We ran r²SCAN on CuCr4VS8 (space group Pmma) and found that its total spin moment per formula unit is 14.0 μB.
When Fe3O6Sb (space group P1) is calculated with r2SCAN+U, the net moment per formula unit is 3.0 μB.
We ran r²SCAN on CuFeRh14 (space group Amm2) and found that its magnetic moment is 0.00 μB/formula unit.
We ran r2SCAN+rVV10 on RbReO4 (space group Pbcn) and found that its net magnetic moment is 0.00 μB per formula unit.
We ran r2SCAN+rVV10 on Pt2Al3 (space group P-3m1) and found that its magnetic moment is 0.00 μB/formula unit.
We ran r²SCAN on Ce6CrS14Si2 (space group P1) and found that its total spin moment is 10.00 μB per formula unit.
When CoFe2NiSn4Zr4 (space group P4) is calculated with r²SCAN (remark: another spin order may be lower), the magnetic moment is 3.72 μB/formula unit.
When Ba6Br4HLu3MgO9 (space group Amm2) is calculated with HSEsol, the magnetic moment per formula unit is 0.00 μB.
When Lu4Mn (space group P-3m1) is calculated with r²SCAN (remark: the magnetic order is undecided), the total magnetic moment per formula unit is 0.00 μB.
When Ge2STe (space group Pmc2_1) is calculated with r2SCAN+rVV10, the total magnetic moment is 0.00 μB per formula unit.
We ran r²SCAN on O5RhSr2 (space group Pnma) and found that its total spin moment is 0.00 μB/formula unit.
When AlGe2Sc2 (space group Immm) is calculated with r²SCAN, the total spin moment per formula unit is 0.00 μB.
We ran r2SCAN+rVV10 on BaBi2Cu2 (space group I4/mmm) and found that its magnetic moment per formula unit is 0.00 μB.
We ran r2SCAN+U on AcNbO6V (space group C2) and found that its total magnetic moment per formula unit is 1.00 μB.
We ran r2SCAN+rVV10 on AuCdNaO2 (space group I4mm) and found that its net moment is 0.00 μB/formula unit.
We ran r²SCAN on IrO5Sr3 (space group C2/c) (remark: the magnetic order is undecided) and found that its total spin moment per formula unit is 0.33 μB.